First-principles data

LaMnNi3Al (space group P-6m2); r2SCAN + spin-orbit coupling; orbital moments (spins along c, Ni): 0.020 μB; orbital moments (spins along a, Ni): 0.017 μB
Nb2Co2Au (space group P4/mbm); r2SCAN + spin-orbit coupling; orbital moments (spins along c, Nb): 0.000 μB; orbital moments (spins along a, Nb): -0.002 μB; orbital moments (spins along a, Co): 0.043 μB
CuNi5Se8 (space group F-43m); r2SCAN + spin-orbit coupling; orbital moments (spins along a, Cu): 0.002 μB
Sc3FePd2 (space group P4/mmm); r2SCAN + spin-orbit coupling; orbital moments (spins along c, Pd): 0.000 μB; orbital moments (spins along a, Pd): 0.005 μB
VCoNiZn (space group F-43m); r2SCAN + spin-orbit coupling; orbital moments (spins along a, V): 0.010 μB; orbital moments (spins along a, Co): 0.034 μB; orbital moments (spins along a, Ni): 0.019 μB
Ti2Co3Ga2 (space group R-3m); r2SCAN + spin-orbit coupling; orbital moments (spins along c, Ti): -0.006 μB; orbital moments (spins along a, Ti): -0.006 μB
MgMoFe4 (space group F-43m); r2SCAN + spin-orbit coupling; orbital moments (spins along a, Mo): -0.005 μB; orbital moments (spins along a, Fe): 0.042 μB
LaNi2Pd3 (space group P6/mmm); r2SCAN + spin-orbit coupling; orbital moments (spins along c, Ni): 0.038 μB; orbital moments (spins along a, La): -0.003 μB; orbital moments (spins along a, Ni): 0.050 μB
florenskyite (TiFeP); r2SCAN + spin-orbit coupling; orbital moments (spins along b, Ti): 0.000 μB; orbital moments (spins along a, Ti): -0.004 μB
Ti4NiAu (space group P4/mmm); r2SCAN + spin-orbit coupling; orbital moments (spins along c, Ni): 0.008 μB
VFeNiSi (space group F-43m); r2SCAN + spin-orbit coupling; orbital moments (spins along b, V): -0.003 μB; orbital moments (spins along b, Ni): 0.017 μB; orbital moments (spins along a, V): -0.003 μB
Nb2VPt (space group P4_2/mmc); r2SCAN + spin-orbit coupling; orbital moments (spins along a, V): -0.014 μB